First-principles data

[the study of adsorption in BEEF-vdW (on RPBE's structures)] Ta4Ni2C(111) surface (Fd-3m, cubic): BEEF-vdW ensemble uncertainty in the H adsorption energy = 0.06 eV